{"formula": "Sc2Sn3I8Br4", "sg": "P-1", "xc": "r2SCAN+rVV10", "volume of the unit cell (17 atoms) [Å³]": 645.8, "volume per atom [Å³]": 37.99}
{"formula": "SrBa2Ge2", "sg": "Pnma", "xc": "DFT-r2SCAN", "cell volume V [Å³]": 1415, "number of atoms in the cell": 40}
{"formula": "SnZrSe4", "sg": "P2/m", "xc": "PBE+D3(BJ)", "cell volume [Å³]": 151.0, "number of formula units Z": 1}
{"formula": "α-FeF3", "xc": "r2SCAN+U", "volume of the conventional unit cell (hexagonal axes, 24 atoms) [Å³]": 307.4, "volume per atom [Å³]": 12.81}
{"formula": "GaCuBeS3", "sg": "Cc", "xc": "MACE-MPA-0+D3(BJ) (machine-learned potential)", "cell volume V (Z = 4) [Å³]": 402.4}
{"formula": "MgNbN2", "sg": "I41/amd", "xc": "DFT-r2SCAN", "cell volume (16 atoms) [Å³]": 163.8, "volume per atom [Å³]": 10.24}
{"formula": "BiSbTe3", "sg": "R3m", "xc": "MACE-MPA-0+D3(BJ) (machine-learned potential)", "volume of the conventional unit cell (hexagonal axes, 15 atoms) [Å³]": 490.9, "volume per atom [Å³]": 32.73}
{"formula": "InScFr2Cl6", "sg": "Fm-3m", "xc": "HSEsol", "cell volume (40 atoms) [Å³]": 1311, "volume per atom [Å³]": 32.77}
{"formula": "Li7Si2", "sg": "R-3m", "xc": "DFT-r2SCAN", "unit cell volume (hexagonal axes) [Å³]": 387.7, "number of atoms in the cell": 27}
{"formula": "Pd7PbBrF15", "sg": "R3", "xc": "r2SCAN0", "unit cell volume (hexagonal axes, Z = 3) [Å³]": 990.0}
{"formula": "Al3Ni2TaTiSi", "sg": "Pmm2", "xc": "DFT-r2SCAN", "unit-cell volume (8 atoms) [Å³]": 112.5}
{"formula": "Hf2CN", "sg": "R-3m", "xc": "DFT-PBEsol", "volume of the unit cell (hexagonal axes) [Å³]": 283.1, "number of formula units Z": 6}
{"formula": "ZnCdZr", "sg": "P63/mmc", "xc": "DFT-PBEsol", "conventional cell volume (6 atoms) [Å³]": 110.8}
{"formula": "GaAuCa2O4", "sg": "P4/mmm", "xc": "SevenNet-0 (machine-learned potential)", "volume of the unit cell [Å³]": 108.8, "number of atoms in the cell": 8}
{"formula": "Lu2CI2", "sg": "R-3m", "xc": "r2SCAN+rVV10", "volume of the conventional unit cell (hexagonal axes, Z = 3) [Å³]": 378.0, "volume per atom [Å³]": 25.20}
{"formula": "CsCl-type AlCe", "xc": "DFT-r2SCAN", "unit cell volume (2 atoms) [Å³]": 51.18}
{"formula": "CsCl-type AlRu", "xc": "DFT-PBE", "unit cell volume [Å³]": 27.27, "number of atoms in the cell": 2, "volume per atom [Å³]": 13.64}
{"formula": "Pb3BaS4", "sg": "P4/mmm", "xc": "DFT-PBEsol", "cell volume [Å³]": 218.5, "number of atoms in the cell": 8, "volume per atom [Å³]": 27.32}
{"formula": "Ti3IrCo2", "sg": "P-3m1", "xc": "DFT-r2SCAN", "unit cell volume (Z = 2) [Å³]": 167.5, "volume per atom [Å³]": 13.96}
{"formula": "ordered Si0.75Ge0.25O2", "sg": "Pmmm", "xc": "DFT-HSE06", "unit-cell volume (12 atoms) [Å³]": 97.54}
{"formula": "InScYN3", "sg": "Pmmm", "xc": "MACE-MPA-0 (machine-learned potential)", "volume of the conventional unit cell [Å³]": 157.2, "number of atoms in the cell": 12}
{"formula": "Gd4GaSbS9", "sg": "Aea2", "xc": "DFT-PBE", "unit cell volume (Z = 8) [Å³]": 2740, "volume per atom [Å³]": 22.83}
{"formula": "C12H18", "sg": "R-3", "xc": "r2SCAN+rVV10", "cell volume (hexagonal axes, 90 atoms) [Å³]": 684.0}
{"formula": "cubic TiCaO3", "xc": "PET-OMat-S (machine-learned potential)", "conventional cell volume [Å³]": 58.78, "number of formula units Z": 1, "volume per atom [Å³]": 11.76}